Calculated properties

Compound  Symmetry  Functional  Remark  Result
thallium lead neptunium selenide (Tl3Pb2NpSe6)  C2/m  r2SCAN+rVV10  -  unit cell volume (Z = 2) 714.2 Å³
Cr  Im-3m  DFT (PBEsol)  -  unit cell volume 22.26 Å³; number of atoms in the cell 2; volume per atom 11.13 Å³
strontium tin iodide (SrSnI4)  C2/m  hybrid DFT (HSE06)  -  unit cell volume 585.5 Å³; number of formula units Z 2
C5Sn3  R3m  DFT (PBEsol)  -  unit cell volume (hexagonal axes, 24 atoms) 328.9 Å³
VFeGa intermetallic  I4mm  r2SCAN+rVV10  -  unit cell volume (6 atoms) 72.84 Å³
AuIn2 intermetallic  Fm-3m  DFT (PBE)  -  unit cell volume (12 atoms) 300.8 Å³
HfTa4C4  I4/m  DFT (r2SCAN)  -  unit cell volume (18 atoms) 225.0 Å³
AuPd2NiSi4  Pm  DFT (PBEsol)  -  unit cell volume 231.2 Å³; number of atoms in the cell 16; volume per atom 14.45 Å³
Mn3FePdNi5  Pmm2  DFT (PBEsol)  -  unit cell volume (Z = 1) 116.4 Å³; volume per atom 11.64 Å³
Co2Al5 intermetallic  P63/mmc  rev-vdW-DF2  -  unit cell volume 383.0 Å³; number of formula units Z 4
GeSSeSr  P4/mmm  DFT (PBEsol)  -  unit cell volume (4 atoms) 99.39 Å³
Ti6FeRuRh4 intermetallic  I4/mmm  SevenNet-l3i5 (machine-learned potential)  doubtful: it relaxed to a cell whose proportions differ from the given one's by over 8%  unit cell volume (Z = 2) 352.4 Å³
HfGeO4  Cmmm  SevenNet-0+D3(BJ) (machine-learned potential)  -  unit cell volume 132.5 Å³; number of atoms in the cell 12; volume per atom 11.04 Å³
Mg5Pd3Bi intermetallic  P63/mcm  DFT (PBE)  -  unit cell volume (18 atoms) 349.0 Å³; volume per atom 19.39 Å³
strontium germanide (SrGe3)  I4/mmm  DFT (r2SCAN)  -  unit cell volume 728.6 Å³; number of formula units Z 8; volume per atom 22.77 Å³
potassium nickel aluminum germanide (KNi2AlGe)  P4/nmm  r2SCAN+rVV10  -  unit cell volume (Z = 2) 200.2 Å³; volume per atom 20.02 Å³
Sc5Co2In4 intermetallic  Pbam  DFT (r2SCAN)  -  unit cell volume (Z = 2) 434.3 Å³
Cu3Au2Sn intermetallic  C2  DFT (LDA)  -  unit cell volume 174.7 Å³; number of formula units Z 2
Ru2CoAl3 intermetallic  Cmmm  DFT (r2SCAN)  -  unit cell volume (12 atoms) 152.3 Å³; volume per atom 12.69 Å³
Na2O12Se4Zn3  C2/c  r2SCAN0  -  unit cell volume 1179 Å³; number of atoms in the cell 84
lutetium copper sulfide (LuCuS2)  P3m1  DFT (r2SCAN)  -  unit cell volume (Z = 1) 77.52 Å³; volume per atom 19.38 Å³
CuBiS2  P3m1  rev-vdW-DF2  -  unit cell volume 93.39 Å³; number of formula units Z 1
In2Ga2Te3  R-3m  rev-vdW-DF2  -  unit cell volume (hexagonal axes, Z = 3) 592.8 Å³; volume per atom 28.23 Å³
Al2BN6Sc3  C2/m  DFT (PBEsol)  -  unit cell volume (Z = 2) 249.8 Å³
HfO8Si2Zr  Pm  MACE-MPA-0 (machine-learned potential)  -  unit cell volume 131.5 Å³; number of formula units Z 1
beryllium arsenide (Be3As2)  I41/acd  DFT (r2SCAN)  -  unit cell volume (160 atoms) 2374 Å³
CsRbNbI6  C2  r2SCAN+rVV10  -  unit cell volume (Z = 2) 857.9 Å³; volume per atom 47.66 Å³
GePd2Si  Pmc21  DFT (r2SCAN)  -  unit cell volume 123.9 Å³; number of formula units Z 2
potassium titanium chloride (KTi3Cl6)  P-31m  r2SCAN+rVV10  -  unit cell volume 243.8 Å³; number of formula units Z 1
promethium bismuth oxide (Pm4Bi2O9)  C2/m  DFT (r2SCAN)  -  unit cell volume 503.1 Å³; number of formula units Z 2
Ca2HgSSe2  Cmc21  DFT (PBEsol)  -  unit cell volume (Z = 4) 690.7 Å³
LaAgSn intermetallic  P-6m2  DFT (r2SCAN)  -  unit cell volume (Z = 1) 80.40 Å³